{"compound": "SiSn", "space_group": "P63mc", "method": "LDA", "conventional cell volume [Å³]": 413.8, "number of formula units Z": 8}
{"compound": "tetragonal BaC2Co2", "space_group": "#139", "method": "BLYP", "unit-cell volume [Å³]": 142.1, "number of atoms in the cell": 10}
{"compound": "monoclinic Br3Te", "space_group": "#8", "method": "vdW-DF", "cell volume [Å³]": 616.2, "number of atoms in the cell": 16, "volume per atom [Å³]": 38.51}
{"compound": "tungstenite (S2W)", "space_group": "#194", "method": "GFN1-xTB (tight binding)", "remark": "doubtful: it relaxed to a cell whose proportions differ from the given one's by over 8%", "conventional cell volume (Z = 2) [Å³]": 102.5}
{"compound": "orthorhombic La2RhS", "space_group": "#63", "method": "r²SCAN+rVV10", "unit cell volume [Å³]": 394.6, "number of atoms in the cell": 16}
{"compound": "monoclinic Ba3Pd2Zn4", "space_group": "#12", "method": "LDA", "cell volume V (Z = 2) [Å³]": 446.0}
{"compound": "tetragonal Ge4MgSr2Zn3", "space_group": "#115", "method": "r2SCAN", "cell volume V [Å³]": 209.1, "number of formula units Z": 1}
{"compound": "zeta-Cu10Sn3", "space_group": "#176", "method": "r2SCAN", "unit cell volume (26 atoms) [Å³]": 359.8}
{"compound": "tetragonal CoPb5Y", "space_group": "#123", "method": "PBE", "volume of the unit cell (Z = 1) [Å³]": 188.4, "volume per atom [Å³]": 26.91}
{"compound": "tetragonal BaMgOP2Sr2", "space_group": "#107", "method": "MACE-MPA-0 (machine-learned potential)", "unit cell volume (14 atoms) [Å³]": 364.0}
{"compound": "orthorhombic Mn2O8Sr", "space_group": "#70", "method": "r²SCAN+U", "cell volume V (88 atoms) [Å³]": 1185, "volume per atom [Å³]": 13.47}
{"compound": "Sc3TlC", "space_group": "Pm-3m", "method": "PBEsol", "volume of the conventional unit cell [Å³]": 91.28, "number of formula units Z": 1, "volume per atom [Å³]": 18.26}
{"compound": "rock-salt HfN", "space_group": "#225", "method": "r2SCAN", "conventional cell volume (8 atoms) [Å³]": 92.64}
{"compound": "tetragonal AlCaSn2", "space_group": "#139", "method": "r2SCAN", "conventional cell volume (16 atoms) [Å³]": 420.3}
{"compound": "TiTaC2", "space_group": "R-3m", "method": "r2SCAN", "volume of the unit cell (hexagonal axes, 12 atoms) [Å³]": 127.8}
{"compound": "hexagonal GdHS", "space_group": "#187", "method": "SCAN+rVV10", "volume of the conventional unit cell [Å³]": 46.23, "number of formula units Z": 1, "volume per atom [Å³]": 15.41}
{"compound": "tetragonal AlCoRhTi", "space_group": "#99", "method": "PBE", "unit cell volume (Z = 1) [Å³]": 53.59}
{"compound": "Pd2SeS3", "space_group": "P21", "method": "r2SCAN", "volume of the unit cell [Å³]": 250.7, "number of formula units Z": 2}
{"compound": "orthorhombic BaEr2O5Zn", "space_group": "#62", "method": "RPBE", "cell volume V [Å³]": 514.1, "number of formula units Z": 4}
{"compound": "hexagonal AlC2Mo4Zn", "space_group": "#187", "method": "PET-MAD-S 1.6 (machine-learned potential)", "volume of the unit cell (Z = 1) [Å³]": 107.0}
{"compound": "tetragonal Ag5Hf", "space_group": "#123", "method": "TPSS", "cell volume V (6 atoms) [Å³]": 106.2}
{"compound": "trigonal AuLaMgSb2", "space_group": "#156", "method": "r²SCAN+SOC", "unit cell volume [Å³]": 149.8, "number of formula units Z": 1}
{"compound": "monoclinic P2Se5", "space_group": "#14", "method": "r²SCAN+D4", "cell volume V (Z = 4) [Å³]": 761.9, "volume per atom [Å³]": 27.21}
{"compound": "tetragonal AlLuMn", "space_group": "#91", "method": "r2SCAN", "cell volume V (12 atoms) [Å³]": 224.4}